{"formula": "La5TlS4", "sg": "I4/m, #87", "xc": "DFT-r2SCAN", "unit cell volume (20 atoms) [Å³]": 550.0}
{"formula": "AlGaSe3", "sg": "R32, #155", "xc": "DFT-PBE", "unit cell volume (hexagonal axes) [Å³]": 651.6, "number of atoms in the cell": 30}
{"formula": "Ba2ZrSTe2Se", "sg": "Immm", "xc": "PET-MAD-S 1.6 (machine-learned potential)", "unit cell volume [Å³]": 460.8, "number of formula units Z": 2}
{"formula": "HfVZnGa", "sg": "F222", "xc": "DFT-r2SCAN", "unit cell volume [Å³]": 251.0, "number of formula units Z": 4}
{"formula": "InSn7", "sg": "I-42m", "xc": "DFT-HSE06", "unit cell volume [Å³]": 435.8, "number of formula units Z": 2, "volume per atom [Å³]": 27.24}
{"formula": "YGaF6", "sg": "R-3", "xc": "DFT (LDA)", "unit cell volume (hexagonal axes, Z = 3) [Å³]": 315.8}
{"formula": "Nb2RuCo3", "sg": "R-3m, #166", "xc": "MACE-MPA-0 (machine-learned potential)", "unit cell volume (hexagonal axes) [Å³]": 241.7, "number of atoms in the cell": 18}
{"formula": "HfZrS3Te", "sg": "Pm, #6", "xc": "rev-vdW-DF2", "unit cell volume [Å³]": 293.7, "number of atoms in the cell": 12}